compound, space group, case, method, remark, result
famatinite-type Cu3AsSe4, -, electrons as charge carriers, r2SCAN + SOC, "The undoped crystal's own electrons and holes change the coefficient by 10 μV/K or more up to 10²¹ per cm³ at 300 K, up to 10²¹ at 600 K and up to 10²¹ at 900 K, and the second set's often at heavier doping and lower temperature too. Those values, of which some even have their sign reversed, hang on the overlap, and on giving electrons and holes the same relaxation time. r2SCAN can close a real gap. HSE06 gives these bands no gap", S at carrier concentration 1e+18 cm⁻³ and T = 900 K 43 μV K⁻¹; S at carrier concentration 1e+19 cm⁻³ and T = 900 K 43 μV K⁻¹; S at carrier concentration 1e+20 cm⁻³ and T = 900 K 41 μV K⁻¹; S at carrier concentration 1e+21 cm⁻³ and T = 900 K 18 μV K⁻¹
Ge2SiS6, "Ibam, #72", electrons as charge carriers, HSE06 + SOC, -, S at carrier concentration 1e+18 cm⁻³ and T = 900 K -694 μV K⁻¹; S at carrier concentration 1e+19 cm⁻³ and T = 900 K -495 μV K⁻¹; S at carrier concentration 1e+20 cm⁻³ and T = 900 K -299 μV K⁻¹; S at carrier concentration 1e+21 cm⁻³ and T = 900 K -119 μV K⁻¹
Ba3Ca2Si2N6, "C2/c, #15", electrons as charge carriers, r2SCAN + SOC, -, S at carrier concentration 1e+18 cm⁻³ and T = 900 K -578 μV K⁻¹; S at carrier concentration 1e+19 cm⁻³ and T = 900 K -380 μV K⁻¹; S at carrier concentration 1e+20 cm⁻³ and T = 900 K -193 μV K⁻¹
SrC2-II, "C2/c, #15", electrons as charge carriers, HSE06 + SOC, -, S at carrier concentration 1e+18 cm⁻³ and T = 900 K -567 μV K⁻¹; S at carrier concentration 1e+19 cm⁻³ and T = 900 K -370 μV K⁻¹; S at carrier concentration 1e+20 cm⁻³ and T = 900 K -183 μV K⁻¹
CdAlSbS, "R3m, #160", electrons as charge carriers, HSE06 + SOC, -, S at carrier concentration 1e+18 cm⁻³ and T = 900 K -416 μV K⁻¹; S at carrier concentration 1e+19 cm⁻³ and T = 900 K -234 μV K⁻¹; S at carrier concentration 1e+20 cm⁻³ and T = 900 K -87 μV K⁻¹
ZnSnSbAs, "Cc, #9", electrons as charge carriers, r2SCAN + SOC, "The undoped crystal's own electrons and holes change the coefficient by 10 μV/K or more up to 10¹⁸ per cm³ at 600 K and up to 10¹⁹ at 900 K, and the second set's often at heavier doping and lower temperature too. Those values hang on the gap, and on giving electrons and holes the same relaxation time. r2SCAN usually makes a gap too narrow. HSE06 gives these bands a gap of 0.45 eV", S at carrier concentration 1e+18 cm⁻³ and T = 900 K -134 μV K⁻¹; S at carrier concentration 1e+19 cm⁻³ and T = 900 K -217 μV K⁻¹; S at carrier concentration 1e+20 cm⁻³ and T = 900 K -176 μV K⁻¹
ZnIn3AsSe4, "P1, #1", electrons as charge carriers, r2SCAN + SOC, -, S at carrier concentration 1e+18 cm⁻³ and T = 900 K -379 μV K⁻¹; S at carrier concentration 1e+19 cm⁻³ and T = 900 K -194 μV K⁻¹; S at carrier concentration 1e+20 cm⁻³ and T = 900 K -70 μV K⁻¹
K3VO2(SO4)2, "P2_1, #4", holes, HSE06 + SOC, "The holes are so heavy that they may hop rather than move in bands, which the calculation assumes", S at carrier concentration 1e+18 cm⁻³ and T = 900 K 871 μV K⁻¹; S at carrier concentration 1e+19 cm⁻³ and T = 900 K 673 μV K⁻¹; S at carrier concentration 1e+20 cm⁻³ and T = 900 K 474 μV K⁻¹; S at carrier concentration 1e+21 cm⁻³ and T = 900 K 279 μV K⁻¹
Ca2SnO4, "Cmce, #64", electrons as charge carriers, r2SCAN + SOC, -, S at carrier concentration 1e+18 cm⁻³ and T = 900 K -532 μV K⁻¹; S at carrier concentration 1e+19 cm⁻³ and T = 900 K -336 μV K⁻¹; S at carrier concentration 1e+20 cm⁻³ and T = 900 K -155 μV K⁻¹
Bi2Sn2Se5, "P-3m1, #164", holes, HSE06 + SOC, -, S at carrier concentration 1e+18 cm⁻³ and T = 900 K 93 μV K⁻¹; S at carrier concentration 1e+19 cm⁻³ and T = 900 K 122 μV K⁻¹; S at carrier concentration 1e+20 cm⁻³ and T = 900 K 237 μV K⁻¹; S at carrier concentration 1e+21 cm⁻³ and T = 900 K 115 μV K⁻¹
Sr2Mg(BO3)2, "C2/m, #12", electrons as charge carriers, HSE06 + SOC, -, S at carrier concentration 1e+18 cm⁻³ and T = 900 K -581 μV K⁻¹; S at carrier concentration 1e+19 cm⁻³ and T = 900 K -384 μV K⁻¹; S at carrier concentration 1e+20 cm⁻³ and T = 900 K -200 μV K⁻¹; S at carrier concentration 1e+21 cm⁻³ and T = 900 K -92 μV K⁻¹
Ag3VSeS3, "R3m, #160", holes, HSE06 + SOC, -, S at carrier concentration 1e+18 cm⁻³ and T = 900 K 724 μV K⁻¹; S at carrier concentration 1e+19 cm⁻³ and T = 900 K 526 μV K⁻¹; S at carrier concentration 1e+20 cm⁻³ and T = 900 K 330 μV K⁻¹; S at carrier concentration 1e+21 cm⁻³ and T = 900 K 147 μV K⁻¹
Pt3Sb, "I4/mmm, #139", holes, HSE06 + SOC, -, S at carrier concentration 1e+18 cm⁻³ and T = 900 K -4 μV K⁻¹; S at carrier concentration 1e+19 cm⁻³ and T = 900 K -4 μV K⁻¹; S at carrier concentration 1e+20 cm⁻³ and T = 900 K -3 μV K⁻¹
SrPtGe, "P2_13, #198", holes, HSE06 + SOC, -, S at carrier concentration 1e+18 cm⁻³ and T = 900 K 20 μV K⁻¹; S at carrier concentration 1e+19 cm⁻³ and T = 900 K 20 μV K⁻¹; S at carrier concentration 1e+20 cm⁻³ and T = 900 K 20 μV K⁻¹; S at carrier concentration 1e+21 cm⁻³ and T = 900 K 20 μV K⁻¹
ScAs3O9, "Cc, #9", holes, HSE06 + SOC, "The holes are so heavy that they may hop rather than move in bands, which the calculation assumes", S at carrier concentration 1e+18 cm⁻³ and T = 900 K 794 μV K⁻¹; S at carrier concentration 1e+19 cm⁻³ and T = 900 K 596 μV K⁻¹; S at carrier concentration 1e+20 cm⁻³ and T = 900 K 397 μV K⁻¹; S at carrier concentration 1e+21 cm⁻³ and T = 900 K 197 μV K⁻¹
β-CdC2O4, -, holes, HSE06 + SOC, -, S at carrier concentration 1e+18 cm⁻³ and T = 900 K 826 μV K⁻¹; S at carrier concentration 1e+19 cm⁻³ and T = 900 K 628 μV K⁻¹; S at carrier concentration 1e+20 cm⁻³ and T = 900 K 430 μV K⁻¹; S at carrier concentration 1e+21 cm⁻³ and T = 900 K 233 μV K⁻¹
ZnC4N2H4I2, "P2_1/m, #11", electrons as charge carriers, r2SCAN + SOC, -, S at carrier concentration 1e+18 cm⁻³ and T = 900 K -756 μV K⁻¹; S at carrier concentration 1e+19 cm⁻³ and T = 900 K -558 μV K⁻¹; S at carrier concentration 1e+20 cm⁻³ and T = 900 K -359 μV K⁻¹; S at carrier concentration 1e+21 cm⁻³ and T = 900 K -156 μV K⁻¹
Cu2Al2Se3S, "C2, #5", electrons as charge carriers, r2SCAN + SOC, -, S at carrier concentration 1e+18 cm⁻³ and T = 900 K -434 μV K⁻¹; S at carrier concentration 1e+19 cm⁻³ and T = 900 K -244 μV K⁻¹; S at carrier concentration 1e+20 cm⁻³ and T = 900 K -120 μV K⁻¹
YTeO3(NO3), "Cmce, #64", electrons as charge carriers, r2SCAN + SOC, "The electrons are so heavy that they may hop rather than move in bands, which the calculation assumes", S at carrier concentration 1e+18 cm⁻³ and T = 900 K -815 μV K⁻¹; S at carrier concentration 1e+19 cm⁻³ and T = 900 K -617 μV K⁻¹; S at carrier concentration 1e+20 cm⁻³ and T = 900 K -418 μV K⁻¹; S at carrier concentration 1e+21 cm⁻³ and T = 900 K -217 μV K⁻¹
Na7Al3O8, "P-1, #2", holes, HSE06 + SOC, "The holes are so heavy that they may hop rather than move in bands, which the calculation assumes", S at carrier concentration 1e+18 cm⁻³ and T = 900 K 828 μV K⁻¹; S at carrier concentration 1e+19 cm⁻³ and T = 900 K 630 μV K⁻¹; S at carrier concentration 1e+20 cm⁻³ and T = 900 K 432 μV K⁻¹; S at carrier concentration 1e+21 cm⁻³ and T = 900 K 234 μV K⁻¹
half-Heusler ThNiSn, -, holes, r2SCAN + SOC, "The undoped crystal's own electrons and holes change the coefficient by 10 μV/K or more up to 10¹⁹ per cm³ at 300 K, up to 10²⁰ at 600 K and up to 10²⁰ at 900 K, and the second set's often at heavier doping and lower temperature too. Those values, of which some even have their sign reversed, hang on the gap, and on giving electrons and holes the same relaxation time. HSE06 gives these bands a gap of 0.20 eV", S at carrier concentration 1e+18 cm⁻³ and T = 900 K -26 μV K⁻¹; S at carrier concentration 1e+19 cm⁻³ and T = 900 K -14 μV K⁻¹; S at carrier concentration 1e+20 cm⁻³ and T = 900 K 86 μV K⁻¹; S at carrier concentration 1e+21 cm⁻³ and T = 900 K 121 μV K⁻¹
CsLi2(OH)3, "P2_1/m, #11", holes, r2SCAN + SOC, "The holes are so heavy that they may hop rather than move in bands, which the calculation assumes", S at carrier concentration 1e+18 cm⁻³ and T = 900 K 892 μV K⁻¹; S at carrier concentration 1e+19 cm⁻³ and T = 900 K 694 μV K⁻¹; S at carrier concentration 1e+20 cm⁻³ and T = 900 K 495 μV K⁻¹; S at carrier concentration 1e+21 cm⁻³ and T = 900 K 297 μV K⁻¹
ordered CaSe0.5S0.5, "P4/nmm, #129", holes, HSE06 + SOC, -, S at carrier concentration 1e+18 cm⁻³ and T = 900 K 630 μV K⁻¹; S at carrier concentration 1e+19 cm⁻³ and T = 900 K 433 μV K⁻¹; S at carrier concentration 1e+20 cm⁻³ and T = 900 K 243 μV K⁻¹; S at carrier concentration 1e+21 cm⁻³ and T = 900 K 95 μV K⁻¹
Ca4AsPO, "I4mm, #107", holes, r2SCAN + SOC, -, S at carrier concentration 1e+18 cm⁻³ and T = 900 K 694 μV K⁻¹; S at carrier concentration 1e+19 cm⁻³ and T = 900 K 497 μV K⁻¹; S at carrier concentration 1e+20 cm⁻³ and T = 900 K 304 μV K⁻¹; S at carrier concentration 1e+21 cm⁻³ and T = 900 K 137 μV K⁻¹
Ga5As2PS3, Pmm2, electrons, HSE06 + SOC, -, S at carrier concentration 1e+18 cm⁻³ and T = 900 K -519 μV K⁻¹; S at carrier concentration 1e+19 cm⁻³ and T = 900 K -327 μV K⁻¹; S at carrier concentration 1e+20 cm⁻³ and T = 900 K -168 μV K⁻¹
Sc2VO4(AsO4), "I-4m2, #119", holes, HSE06 + SOC, -, S at carrier concentration 1e+18 cm⁻³ and T = 900 K 839 μV K⁻¹; S at carrier concentration 1e+19 cm⁻³ and T = 900 K 640 μV K⁻¹; S at carrier concentration 1e+20 cm⁻³ and T = 900 K 443 μV K⁻¹; S at carrier concentration 1e+21 cm⁻³ and T = 900 K 253 μV K⁻¹
Ag2HgGeSe3S, Cm, holes, r2SCAN + SOC, "The undoped crystal's own electrons and holes change the coefficient by 10 μV/K or more up to 10¹⁹ per cm³ at 600 K and up to 10²⁰ at 900 K, and the second set's often at heavier doping and lower temperature too. Those values, of which some even have their sign reversed, hang on the gap, and on giving electrons and holes the same relaxation time. r2SCAN usually makes a gap too narrow. HSE06 gives these bands a gap of 0.82 eV", S at carrier concentration 1e+18 cm⁻³ and T = 900 K -123 μV K⁻¹; S at carrier concentration 1e+19 cm⁻³ and T = 900 K 56 μV K⁻¹; S at carrier concentration 1e+20 cm⁻³ and T = 900 K 317 μV K⁻¹; S at carrier concentration 1e+21 cm⁻³ and T = 900 K 162 μV K⁻¹
LuHCl, R-3m, holes, r2SCAN + SOC, "The undoped crystal's own electrons and holes change the coefficient by 10 μV/K or more up to 10²⁰ per cm³ at 300 K, up to 10²⁰ at 600 K and up to 10²⁰ at 900 K, and the second set's often at heavier doping and lower temperature too. Those values, of which some even have their sign reversed, hang on the overlap, and on giving electrons and holes the same relaxation time. r2SCAN can close a real gap. HSE06 gives these bands no gap", S at carrier concentration 1e+18 cm⁻³ and T = 900 K -35 μV K⁻¹; S at carrier concentration 1e+19 cm⁻³ and T = 900 K -35 μV K⁻¹; S at carrier concentration 1e+20 cm⁻³ and T = 900 K -32 μV K⁻¹; S at carrier concentration 1e+21 cm⁻³ and T = 900 K 12 μV K⁻¹
La2HfN2Se2, "I4/mmm, #139", electrons as charge carriers, HSE06 + SOC, -, S at carrier concentration 1e+18 cm⁻³ and T = 900 K -595 μV K⁻¹; S at carrier concentration 1e+19 cm⁻³ and T = 900 K -397 μV K⁻¹; S at carrier concentration 1e+20 cm⁻³ and T = 900 K -206 μV K⁻¹; S at carrier concentration 1e+21 cm⁻³ and T = 900 K -82 μV K⁻¹
KAsOF4, "P2_1/c, #14", electrons as charge carriers, HSE06 + SOC, -, S at carrier concentration 1e+18 cm⁻³ and T = 900 K -602 μV K⁻¹; S at carrier concentration 1e+19 cm⁻³ and T = 900 K -405 μV K⁻¹; S at carrier concentration 1e+20 cm⁻³ and T = 900 K -213 μV K⁻¹; S at carrier concentration 1e+21 cm⁻³ and T = 900 K -63 μV K⁻¹
La3YZr4O14, R-3m, holes, r2SCAN + SOC, -, S at carrier concentration 1e+18 cm⁻³ and T = 900 K 820 μV K⁻¹; S at carrier concentration 1e+19 cm⁻³ and T = 900 K 622 μV K⁻¹; S at carrier concentration 1e+20 cm⁻³ and T = 900 K 423 μV K⁻¹; S at carrier concentration 1e+21 cm⁻³ and T = 900 K 224 μV K⁻¹
Bi(SeO3)Cl, "P2_12_12_1, #19", holes, r2SCAN + SOC, "The holes are so heavy that they may hop rather than move in bands, which the calculation assumes", S at carrier concentration 1e+18 cm⁻³ and T = 900 K 832 μV K⁻¹; S at carrier concentration 1e+19 cm⁻³ and T = 900 K 634 μV K⁻¹; S at carrier concentration 1e+20 cm⁻³ and T = 900 K 435 μV K⁻¹; S at carrier concentration 1e+21 cm⁻³ and T = 900 K 235 μV K⁻¹